the cesium barium antimonide CsBaSb in P4/nmm was studied in r2SCAN, where its unit cell volume equals 320.1 Å³, its number of atoms in the cell equals 6 and its volume per atom equals 53.35 Å³.
the hafnium zirconium nitride Hf₃ZrN₄ in Pm3̄m was studied in PET-OMAD-S (machine-learned potential), where its volume of the conventional unit cell equals 91.73 Å³ and its number of formula units Z equals 1.
Within PBEsol, 3C-SiC in F-43m is found to have a unit cell volume (8 atoms) of 82.70 Å³.
Cr₂OF₅ in C2 was studied in r2SCAN+U, where its unit cell volume equals 180.3 Å³ and its number of atoms in the cell equals 16.